{"compound": "sodium magnesium nitride NaMgN", "space_group": "Pbcm", "method": "r²SCAN", "volume of the unit cell (Z = 4) [Å³]": 163.0}
{"compound": "intermetallic CoPd₅", "space_group": "P6̄m2", "method": "EAM (force field)", "unit cell volume (Z = 1) [Å³]": 85.78}
{"compound": "ZnAlNO", "space_group": "Pmc2₁", "method": "r²SCAN+D3(BJ)-ATM", "unit cell volume (8 atoms) [Å³]": 87.60}
{"compound": "intermetallic NdPdGa", "space_group": "Pnma", "method": "r²SCAN", "unit cell volume (Z = 4) [Å³]": 250.3}
{"compound": "intermetallic ZrHfAg", "space_group": "P4/nmm", "method": "PET-OMAD-S (machine-learned potential)", "unit-cell volume (Z = 2) [Å³]": 120.9}
{"compound": "lanthanum yttrium scandium oxide La₂Y₃ScO₉", "space_group": "P3m1", "method": "r²SCAN", "volume of the conventional unit cell [Å³]": 211.3, "number of atoms in the cell": 15}
{"compound": "barium strontium silver antimonide BaSrAgSb", "space_group": "F4̄3m", "method": "GGA-PBEsol", "unit-cell volume [Å³]": 513.1, "number of atoms in the cell": 16}
{"compound": "intermetallic Lu₄AuCu₂Ga", "space_group": "R3̄m", "method": "GGA-PBEsol", "unit cell volume (hexagonal axes) [Å³]": 474.0, "number of formula units Z": 3, "volume per atom [Å³]": 19.75}
{"compound": "YSI", "space_group": "Pmmn", "method": "rev-vdW-DF2", "volume of the unit cell [Å³]": 205.2, "number of atoms in the cell": 6}
{"compound": "intermetallic Mg₄PdBi", "space_group": "C2/c", "method": "GGA-PBEsol", "unit cell volume (24 atoms) [Å³]": 538.6}
{"compound": "ordered Mg₀.₇₅Zn₀.₂₅O", "space_group": "Cm", "method": "GGA-PBE", "unit cell volume [Å³]": 195.6, "number of atoms in the cell": 16}
{"compound": "TlSbO₄", "space_group": "C2/c", "method": "r²SCAN", "cell volume V (Z = 4) [Å³]": 321.6}
{"compound": "SnSF₂", "space_group": "P4/mmm", "method": "WC", "volume of the conventional unit cell (4 atoms) [Å³]": 84.05}
{"compound": "NaGeBiTe3", "space_group": "P3m1", "method": "r²SCAN", "cell volume V [Å³]": 186.6, "number of formula units Z": 1, "volume per atom [Å³]": 31.10}
{"compound": "copper tin zinc oxide CuSn₃Zn₂O₆", "space_group": "Cmm2", "method": "r²SCAN+D3(BJ)", "unit cell volume (Z = 2) [Å³]": 408.2}
{"compound": "Cr3SeI4Cl3", "space_group": "P3m1", "method": "r²SCAN+rVV10", "volume of the unit cell (11 atoms) [Å³]": 311.3}
{"compound": "Pb3GeTeSe3", "space_group": "Cm", "method": "MACE-MPA-0 (machine-learned potential)", "volume of the conventional unit cell [Å³]": 496.8, "number of formula units Z": 2, "volume per atom [Å³]": 31.05}
{"compound": "intermetallic CuBe₄Al", "space_group": "F4̄3m", "method": "r²SCAN", "conventional cell volume (24 atoms) [Å³]": 227.5}
{"compound": "Cu₂CdSnSeTe₃", "space_group": "Aem2", "method": "r²SCAN", "cell volume [Å³]": 921.2, "number of formula units Z": 4}
{"compound": "CrSi2-type TaGe₂", "method": "OFR2", "unit-cell volume (9 atoms) [Å³]": 142.7}
{"compound": "platinum telluride Pt₂Te", "space_group": "P6₃/mmc", "method": "r²SCAN+rVV10", "cell volume (6 atoms) [Å³]": 116.0}
{"compound": "intermetallic Fr₂NaInBi₂", "space_group": "Ibam", "method": "r²SCAN+rVV10", "volume of the conventional unit cell [Å³]": 998.6, "number of formula units Z": 4}
{"compound": "barium scandium vanadium oxide Ba₃ScVO₆", "space_group": "C2/c", "method": "PBE+U", "conventional cell volume (Z = 4) [Å³]": 698.3, "volume per atom [Å³]": 15.87}
{"compound": "MgZnIn4O8", "space_group": "F-43m", "method": "DFT-LDA", "cell volume [Å³]": 691.1, "number of formula units Z": 4}